Calculated properties

| Compound | Space group | System | Theory | Result |
|---|---|---|---|---|
| MoSbBi | I4/mmm, no. 139 | at 2 GPa | r2SCAN+D3(BJ) | min. optical phonon freq. at Γ (imag. as negative) 17.26 cm^-1 |
| Mg3PCl3 | Pm-3m, no. 221 | - | PET-OMat-S (machine-learned potential) | min. optical phonon freq. at Γ (imag. as negative) 86.68 cm^-1; κ_l,avg (300 K) 3.106 W m-1 K-1; average lattice thermal conductivity of the isotopically pure crystal at room temperature 3.140 W m-1 K-1 |
| PtTa | Amm2, no. 38 | on the lattice of MoPt | r2SCAN | min. optical phonon freq. at Γ (imag. as negative) 94.01 cm^-1 |
| LuHfTi2N4 | P2/m | - | PET-OMat-S (machine-learned potential) | min. optical phonon freq. at Γ (imag. as negative) 104.4 cm^-1 |
| ZnHgSSe | P3m1, no. 156 | +3% biaxial strain in the (0001) plane | r2SCAN | min. optical phonon freq. at Γ (imag. as negative) 33.75 cm^-1; c-axis component of the lattice thermal conductivity tensor at room temperature 0.854 W m-1 K-1 |
| Ga7P3As3Sb | R3m | +2.4% uniaxial strain along [0001] | r2SCAN | min. optical phonon freq. at Γ (imag. as negative) 36.02 cm^-1 |
| LaBr2 | R3m | +2.4% biaxial strain in the (0001) plane | HSE06+D3(BJ) | min. optical phonon freq. at Γ (imag. as negative) -105.1 cm^-1 |
| BiNa2KBr6 | R3, no. 146 | - | HSE06 | min. optical phonon freq. at Γ (imag. as negative) 42.99 cm^-1 |
| MgBe3SeTe3 | R3m, no. 160 | - | PBEsol | min. optical phonon freq. at Γ (imag. as negative) 34.81 cm^-1 |
| AgLuO | P4/nmm, no. 129 | - | PBEsol | min. optical phonon freq. at Γ (imag. as negative) 41.97 cm^-1 |
| Ti3W2Ta4 | P-3m1, no. 164 | - | PET-MAD-S 1.6 (machine-learned potential) | min. optical phonon freq. at Γ (imag. as negative) 56.68 cm^-1 |
| GeHgS2 | P-3m1, no. 164 | - | PBEsol | min. optical phonon freq. at Γ (imag. as negative) 12.83 cm^-1 |
| PdNiTi2 | P4mm, no. 99 | - | PBEsol | min. optical phonon freq. at Γ (imag. as negative) 136.8 cm^-1 |
| AlZnPt3Ca | P2/m, no. 10 | - | vdW-DF | min. optical phonon freq. at Γ (imag. as negative) 50.76 cm^-1 |
| PbV2 | I4/mmm, no. 139 | on the lattice of Ta2Pb | PBEsol | min. optical phonon freq. at Γ (imag. as negative) 97.11 cm^-1 |
| strontium stannate | Cmcm, no. 63 | - | r2SCAN | min. optical phonon freq. at Γ (imag. as negative) 93.48 cm^-1 |
| CdPb2Se2Te | P-3m1, no. 164 | - | LDA | min. optical phonon freq. at Γ (imag. as negative) 47.49 cm^-1 |
| SnSe2 | R-3m | at 4.5 GPa | vdW-DF-cx | min. optical phonon freq. at Γ (imag. as negative) 117.3 cm^-1 |
| Rh2WMg | P4/mmm, no. 123 | +4.5% biaxial strain in the (100) plane, other dimensions held | r2SCAN | min. optical phonon freq. at Γ (imag. as negative) 108.7 cm^-1 |
| Zn2CdBe2S5 | R3m, no. 160 | at 4 GPa | PBEsol | min. optical phonon freq. at Γ (imag. as negative) 39.21 cm^-1; average high-frequency dielectric constant 5.960; isotropically averaged refractive index n(λ → ∞) 2.441; linear birefringence (e-ray index minus o-ray index) 0.087 |
| TiLaBN | P4/nmm, no. 129 | - | PBEsol | min. optical phonon freq. at Γ (imag. as negative) 98.50 cm^-1 |
| IrNi5 | Cmmm | -1.5% biaxial strain in the (010) plane | SevenNet-l3i5 (machine-learned potential) | min. optical phonon freq. at Γ (imag. as negative) 131.2 cm^-1 |
| PbCd3Se4 | Cm | - | r2SCAN | min. optical phonon freq. at Γ (imag. as negative) 26.14 cm^-1 |
| Zn2Be | I4/mmm, no. 139 | - | HSE06 | min. optical phonon freq. at Γ (imag. as negative) 99.53 cm^-1 |